First-principles data

tetragonal Cd$_4$BeS$_5$ [I$\bar{4}$, tetragonal], H$_\text{i}$ center, growth conditions giving the lowest defect formation energy / r²SCAN with HSE06 band edges / formation energy with Fermi level in mid gap: 1.45 eV
cubic Pd$_2$ZrGa [Fm$\bar{3}$m, cubic], neutral V$_\text{Pd}$ center, under palladium-rich conditions / r2SCAN (remark: Another defect let the crystal relax to a form that is 8 meV per atom lower, so the crystal may be unstable, though in a metal so small a gain may come from the sampling of k-points) / unrelaxed formation energy: 1.34 eV / change of net moment: 0.0 μB
LuNi2B2C [I4/mmm] / r2SCAN / energy given off on taking up solid Cu: 0.00 eV per Cu atom / mass that the first step takes up as Cu: 0.0 %
W2SnS3Se3 [Cm], +1.6% biaxial strain in the (001) plane / r²SCAN+D3(BJ) / lowest optical phonon at the zone centre (negative if imaginary): 47.04 cm⁻¹
orthorhombic GdGaO$_2$ [Pmmn, orthorhombic] / r2SCAN / density: 5.83 g/cm³ / energy above competing phases: 182 meV/atom / cohesive energy: 5.74 eV/atom / states at Fermi level: 0.10 per eV per atom
tetragonal TlInCd$_2$F$_4$Cl$_2$ [I4mm, tetragonal], at 4 gigapascals / HSE06 / calculated smallest direct gap: 3.300 eV
NiAs (10$\bar{1}$1) [P6$_3$/mmc] covered by ScSi (010) [Cmcm] / r²SCAN+rVV10 / work of separation: 3.25 J/m² / shortest distance across: 2.17 Å / contact potential: -2.09 eV
monoclinic Ca$_2$AlTaO$_6$ [P2$_1$/c, monoclinic] / r2SCAN / mean on site force constant (Ca): 122 N/m / mean on site force constant (Al): 286 N/m / mean on site force constant (Ta): 560 N/m / mean on site force constant (O): 226 N/m
hexagonal ZrTaGaC [P$\bar{6}$m2, hexagonal] / r2SCAN / formation energy: -0.71 eV/atom
Ir2ZnB (iridium zinc boride) [P6_3/mmc, no. 194] / r2SCAN / nearest neighbours (Ir–B): 2.18 Å / nearest neighbours (Ir–Zn): 2.70 Å
C26H19N3O6 [C2] / HSE06 / calculated band gap: 3.15 eV
Ag2ZnSiS4 [Pmn21], Ag vacancy / DD-RSH-CAM / transition level above valence band (+1/-1): 0.49 eV / transition level below conduction band (+1/-1): 2.57 eV
monoclinic SrCdInCl$_5$ [C2/c, monoclinic] / r²SCAN+rVV10 / field gradient Vzz (In): 7.11 ×10²¹ V/m² / field gradient's asymmetry (In): 0.50 / quadrupole coupling size (In): 133 MHz / highest NQR line (In): 21.7 MHz
hexagonal Al$_2$Mo$_3$O$_8$ [P6$_3$mc, hexagonal] / r2SCAN / density: 5.81 g/cm³ / energy above competing phases: 61 meV/atom / cohesive energy: 6.03 eV/atom
monoclinic thionyl chloride (SOCl$_2$) [P2$_1$/c, monoclinic], at 1 gigapascals / rev-vdW-DF2 / volume: 21.2 Å³/atom
rhombohedral Ce$_2$Co$_{15}$Al$_2$ [R$\bar{3}$m, rhombohedral] / r2SCAN / formation energy: -0.11 eV/atom